First-principles data

1. IrFe7 (No. 229): r²SCAN with spin–orbit coupling spin-only magnetisation 2.36 T
2. CoCrTi (No. 38): r²SCAN with spin–orbit coupling spin-only magnetisation 0.19 T